When SrPd3Rh4O12 (#204) is calculated with r²SCAN, the interband imaginary permittivity ε″ at 0.5 eV is 25, the interband imaginary permittivity ε″ at 0.75 eV is 9.8, the interband imaginary permittivity ε″ at 1 eV is 4.6, the interband imaginary permittivity ε″ at 1.25 eV is 2.7, the interband imaginary permittivity ε″ at 1.5 eV is 4.8 and the interband imaginary permittivity ε″ at 2 eV is 7.0.
When HfZr3Re6Zn2 (#156) is calculated with r²SCAN (remark: the magnetic order is undecided), the magnetization M is 0.02 μB/atom.
When Cu2Ag (#139) is calculated with r²SCAN, the shear modulus G is 30 GPa and the elastic modulus (E) is 83 GPa.
When the (010) surface plane of MgHg2Te3 (#36) (top layer MgHg2Te3, then MgHg2Te3, from the bulk band edges) is calculated with HSE06, the E_vac − E_CBM is 4.51 eV.
When amorphous Ge-Se-Te-Sb (27 at.% Se, 26 at.% Te and 19 at.% Sb, balance Ge) is calculated with r2SCAN+rVV10 (remark: a learned potential made the glass), the mass density is 5.33 g/cm^3.
When Cs16Ag8Sc7AlBr48 (Fm-3m) is calculated with HSEsol, the calculated bandgap is 3.75 eV.
We ran r2SCAN+U on La3VO5(OH)3 (#11) and found that its mean atomic volume is 12.6 Å3/atom.
When Rh6Zn5Si (#71) is calculated with r²SCAN, the interband imaginary permittivity ε″ at 0.5 eV is 31, the interband imaginary permittivity ε″ at 0.75 eV is 20, the interband imaginary permittivity ε″ at 1 eV is 16, the interband imaginary permittivity ε″ at 1.25 eV is 13, the interband imaginary permittivity ε″ at 1.5 eV is 13 and the interband imaginary permittivity ε″ at 2 eV is 15.
We ran r²SCAN on Cu2Ge (Pnma) and found that its mean atomic volume is 13.2 Å3/atom.
We ran r2SCAN+rVV10 with HSE06 band edges on the MoP2 (010) [Cmc2_1]/TiO2 (101) [I4_1/amd] interface (remark: this method failed a lab check: a barrier's change between two metals on one substrate) and found that its electron Schottky barrier is 0.174 eV and its hole Schottky barrier is 3.42 eV.
When BaIn2CrF8 (#2) is calculated with HSE06, the calculated smallest direct gap is 3.67 eV.
When PrNi2Si2 (#139) is calculated with r²SCAN, the B_0 is 132 GPa.